| compound | space group | case | theory | result |
|---|---|---|---|---|
| BaRb₂H₄ | I4̄2d | - | hybrid DFT (HSE06) | calculated band gap 3.8 eV |
| ScSbTe₃ | Pnma | evaluated at temperature T = 300 K | r2SCAN+rVV10 | cutoff frequency for 50% of the phonon heat transport in 100 nm grains 44 cm⁻¹; cutoff frequency for 90% of the phonon heat transport in 100 nm grains 97 cm⁻¹ |
| InSiS | R3̄m | - | r2SCAN+rVV10 | volumetric mass density 4.15 g/cc; formation energy with respect to competing phases 136 meV per atom; cohesive energy (E_coh) 3.85 eV/atom; DOS at the Fermi level 0.17 per eV per atom |
| CuPb₅Br₁₂ | C2/m | - | r2SCAN+U+rVV10 | atomic volume 33 Å^3/atom |
| AlZn₂Au₈ | C2/m | - | DFT (r2SCAN) | Re ε_r at 633 nm wavelength -15; absorptive part ε_2 of the complex permittivity for 633 nm light 14 |
| Bi4Te2S | R-3m | - | rVV10 | atomic volume 34 Å^3/atom |
| Ga₂TeSe₂ | I4₁md | Hᵢ | r2SCAN+rVV10 with HSE06 band edges | (+1/-1) level relative to the valence band maximum 1.49 eV; (+1/-1) level's depth below the conduction band minimum 1.04 eV |
| cubic BaF₂(111)/hexagonal WS₂(0001) | - | - | r2SCAN+rVV10 | work of interfacial separation 0.265 J/m^2; shortest nearest-neighbour distance across the interface 2.90 Å; dipole potential step across the interface -0.0854 eV |
| Mg3TaIr4 | P4/mmm | - | DFT (LDA) | average DOS within approximately ±0.2 eV of the Fermi level 0.208 states/eV per atom |
| FePrGe₃ | I4mm | - | DFT (r2SCAN) | Pr-projected mean phonon frequency 101 cm⁻¹; Fe-projected mean phonon frequency 238 cm⁻¹; Ge-projected mean phonon frequency 146 cm⁻¹ |
| Na3Er2TmTe6 | C2/m | - | r2SCAN+rVV10 | effective electron mass in the b direction 0.39 m0; conduction-band effective mass along a 0.39 m0; m_e* (⊥ ab) 0.64 m0 |
| Hf₂Ba₃O₇ | I4/mmm | Ba_Hf | r2SCAN with HSE06 band edges | zero-phonon energy for electron capture at a centre of charge 0 3.38 eV; classical energy barrier to non-radiative electron capture by the defect in charge state 0 0.00 eV |